Task: estimate the r²SCAN with HSE06 band edges result for amorphous ZrO<sub>2</sub> with a crystalline WN overlayer (remark: a learned potential made the glass; doubtful).
Answer: p-type Schottky barrier height 4.096 eV

Task: estimate the r²SCAN with hybrid band edges result for amorphous Zr<sub>0.9</sub>La<sub>0.1</sub>O<sub>1.67</sub>N<sub>0.19</sub>/GaN (remark: a learned potential made the glass).
Answer: valence band discontinuity ΔE<sub>v</sub> (positive if higher in the semiconductor) 0.504 eV

Task: estimate the r²SCAN+rVV10 with HSE06 band edges result for Fm-3m Pt(100) on I23 Bi12SiO20(110) (remark: this method failed a lab check: a barrier's change between two metals on one substrate).
Answer: p-type Schottky barrier height 1.77 eV

Task: estimate the r²SCAN with HSE06 band edges result for crystalline WZrN2 on amorphous ZrO2 with 2 O/nm² between them (remark: a learned potential made the glass; doubtful).
Answer: p-type Schottky barrier height 3.973 eV

Task: estimate the r²SCAN with HSE06 band edges result for amorphous ZrO<sub>2</sub> with a crystalline NbTi overlayer (remark: a learned potential made the glass; doubtful).
Answer: p-type Schottky barrier height 4.16 eV

Q: What does r²SCAN with hybrid band edges give for amorphous Si0.9B0.1O1.19N0.51 on 4H-SiC (remark: a learned potential made the glass)?
A: The valence band discontinuity ΔE<sub>v</sub> (positive if higher in the semiconductor) is 1.297 eV.

Q: What does r²SCAN with HSE06 band edges give for amorphous ZrO<sub>2</sub> with a largely disordered Rh<sub>3</sub>Y overlayer, with 7 interfacial O atoms per nm² (remark: a learned potential made the glass; doubtful)?
A: The p-type Schottky barrier height is 3.072 eV.

Q: What does r²SCAN with HSE06 band edges give for amorphous HfSiO<sub>4</sub> with a Ta<sub>3</sub>W overlayer (remark: a learned potential made the glass; doubtful)?
A: The p-type Schottky barrier height is 4.59 eV.

Task: estimate the r²SCAN with HSE06 band edges result for crystalline Ta3AlC4 on amorphous ZrO2 (remark: a learned potential made the glass; doubtful).
Answer: p-type Schottky barrier height 4.098 eV

Q: What does r²SCAN with hybrid band edges give for amorphous Ca<sub>0.7</sub>Si<sub>0.3</sub>O<sub>0.95</sub>N<sub>0.24</sub>/GaN (remark: a learned potential made the glass)?
A: The valence band discontinuity ΔE<sub>v</sub> (positive if higher in the semiconductor) is 0.144 eV.

Q: What does r²SCAN with hybrid band edges give for amorphous Y<sub>0.7</sub>Si<sub>0.3</sub>O<sub>1.41</sub>N<sub>0.16</sub>/GaN (remark: a learned potential made the glass)?
A: The valence band discontinuity ΔE<sub>v</sub> (positive if higher in the semiconductor) is 0.50 eV.

Task: estimate the r²SCAN with HSE06 band edges result for amorphous ZrO<sub>2</sub> with a crystalline NbTaN<sub>2</sub> overlayer, with 4.5 interfacial O atoms per nm² (remark: a learned potential made the glass; doubtful).
Answer: p-type Schottky barrier height 3.28 eV

Task: estimate the r²SCAN+rVV10 with HSE06 band edges result for single-layer BiOI/Ni(111) (remark: this method failed a lab check: a barrier's change between two contacts, against spectra).
Answer: p-type Schottky barrier height 2.62 eV

Task: estimate the r²SCAN with HSE06 band edges result for Pt3Ir on amorphous ZrO2 (remark: a learned potential made the glass; doubtful).
Answer: p-type Schottky barrier height 2.86 eV

Q: What does r²SCAN with hybrid band edges give for amorphous Y<sub>0.6</sub>P<sub>0.4</sub>O<sub>1.9</sub>/4H-SiC (remark: a learned potential made the glass)?
A: The valence band discontinuity ΔE<sub>v</sub> (positive if higher in the semiconductor) is 2.56 eV.

Q: What does r²SCAN with HSE06 band edges give for amorphous ZrO<sub>2</sub> with a Be<sub>3</sub>Pt overlayer (remark: a learned potential made the glass; doubtful)?
A: The p-type Schottky barrier height is 4.099 eV.